1. cubic Ag3NbS4 (#215), interstitial hydrogen (H_{i}): r2SCAN+rVV10 with HSE06 band edges no. of unpaired e⁻ (charge +1) 0.00, no. of unpaired e⁻ (charge 0) 1, no. of unpaired e⁻ (charge -1) 0.00
2. ZnBr2 (I41/acd), interstitial Li: r2SCAN+rVV10 with HSE06 band edges (remark: further charges may be stable) no. of unpaired e⁻ (charge +1) 0.00, no. of unpaired e⁻ (charge 0) 1
3. triclinic AgZn3InS5 (#1), indium vacancy defect (VIn), crystallographic site 1a located at 0.5, 0.74, 0.2: r2SCAN with HSE06 band edges (remark: further charges may be stable) no. of unpaired e⁻ (charge +2) 1, no. of unpaired e⁻ (charge +1) 0.00, no. of unpaired e⁻ (charge -1) 0.00, no. of unpaired e⁻ (charge -2) 1, no. of unpaired e⁻ (charge -3) 0.00
4. monoclinic Au2(Se2O5)(SeO3)2 (#15), nitrogen dopant on an oxygen site (NO), on the 8f position with (x, y, z) = (0.1, 0.01, 0.5): r2SCAN with HSE06 band edges no. of unpaired e⁻ (charge +3) 0.00, no. of unpaired e⁻ (charge +2) 1, no. of unpaired e⁻ (charge 0) 1, no. of unpaired e⁻ (charge -1) 0.00
5. Na2MgSi5O12 clinopyroxene, oxygen vacancy defect (VO), 4g site at (0.32, 0.02, 0.62): r2SCAN with HSE06 band edges no. of unpaired e⁻ (charge +2) 0.00, no. of unpaired e⁻ (charge 0) 0.00, no. of unpaired e⁻ (charge -1) 1, no. of unpaired e⁻ (charge -2) 0.00
6. orthorhombic K3Na2SnP3 (#64), aluminum dopant on a tin site (AlSn): r2SCAN+rVV10 with HSE06 band edges (remark: further charges may be stable) no. of unpaired e⁻ (charge +1) 0.00, no. of unpaired e⁻ (charge 0) 1, no. of unpaired e⁻ (charge -1) 0.00
7. zeta-Nb2O5, chlorine dopant on an oxygen site (ClO), on the 8f position with (x, y, z) = (0.11, 0.45, 0.97): r2SCAN with HSE06 band edges (remark: further charges may be stable) no. of unpaired e⁻ (charge +1) 0.00, no. of unpaired e⁻ (charge 0) 1
8. monoclinic Ca2B6O11 (#14), nitrogen dopant on an oxygen site (NO), 4e site (0.11, 0.64, 0.03): r2SCAN with HSE06 band edges no. of unpaired e⁻ (charge +2) 1, no. of unpaired e⁻ (charge +1) 0.00, no. of unpaired e⁻ (charge 0) 1, no. of unpaired e⁻ (charge -1) 0.00
9. orthorhombic Li2MgBr4 (#65), copper dopant on a magnesium site (CuMg): r2SCAN with HSE06 band edges no. of unpaired e⁻ (charge +1) 2, no. of unpaired e⁻ (charge 0) 1, no. of unpaired e⁻ (charge -1) 0.00, no. of unpaired e⁻ (charge -3) 0.00
10. InBr3 (R-3), In vacancy: r2SCAN+rVV10 with HSE06 band edges no. of unpaired e⁻ (charge +3) 0.00, no. of unpaired e⁻ (charge +1) 0.00, no. of unpaired e⁻ (charge 0) 1, no. of unpaired e⁻ (charge -2) 1, no. of unpaired e⁻ (charge -3) 0.00
11. monoclinic CdPtGeO5 (#15), lithium dopant on a cadmium site (LiCd): r2SCAN with HSE06 band edges (remark: further charges may be stable) no. of unpaired e⁻ (charge 0) 1, no. of unpaired e⁻ (charge -1) 0.00
12. PbZrO3 (Pbam), Nb on Zr's site: r2SCAN with HSE06 band edges no. of unpaired e⁻ (charge +1) 0.00, no. of unpaired e⁻ (charge 0) 1, no. of unpaired e⁻ (charge -1) 0.00, no. of unpaired e⁻ (charge -2) 1, no. of unpaired e⁻ (charge -3) 0.00